Simulation summary

Calculations on VGa (Cmcm) (under biaxial strain of +0.75% in the (001) plane) with PBEsol yield a lowest optical phonon at the zone centre (negative if imaginary) of 22.60 cm⁻¹.
With GW (G0W0@HSE06), we obtain for 4H-SiC a calculated smallest direct gap of 4.773 eV. In experiments on SiC (3C, F-43m), the smallest direct gap is 6.0 eV (298 K).
Calculations on La$_{8}$PdGa$_{2}$ (C2/m) with r2SCAN yield a resistivity times mean free path along worst axis of 43.6 ×10⁻¹⁶ Ω m².
Calculations on RbNaPuCl$_{6}$ (P$\bar{3}$1c) with r2SCAN+U yield a magnetisation of 0.15 T.